Simulation summary

r²SCAN+rVV10 run on RuSe2(100)/BiInO3(110) interface finished: separation work = 0.61 J m⁻², shortest interfacial contact distance = 2.49 Å, interface dipole = 0.67 eV